* SrCaPdCu (space group Amm2, orthorhombic): r2SCAN electric field gradient V_zz at Sr 2.10 ×10²¹ V/m², Sr-site field-gradient asymmetry parameter 0.14, size of the Sr NMR quadrupolar coupling C_Q 15.5 MHz, frequency of the uppermost Sr NQR line 2.58 MHz, electric field gradient V_zz at Ca 1.46 ×10²¹ V/m², Ca-site field-gradient asymmetry parameter 0.85
* RbIn5S8 (space group C2/m, monoclinic), Rb_i defect: HSE06 (0/+) level relative to the valence band maximum 2.33 eV, (0/+) level's depth below the conduction band minimum 0.00 eV
* Ba2HfNbO6 (space group Fm-3m, cubic): PBEsol+DMFT largest lasting magnetic moment of any d shell in the paramagnetic regime 0.362 μ_B, maximum equal-time d-shell moment 1.475 μ_B, quasiparticle mass renormalization 1.385
* Y2TaPt9 (space group P4/mmm, tetragonal): r2SCAN n(Y 4d) per atom summed over filled states 2.2, DOS-weighted average of E − E_F over occupied Y 4d states -3.49 eV, n(Ta 5d) per atom summed over filled states 3.7, DOS-weighted average of E − E_F over occupied Ta 5d states -4.12 eV, n(Pt 5d) per atom summed over filled states 9.0, DOS-weighted average of E − E_F over occupied Pt 5d states -3.41 eV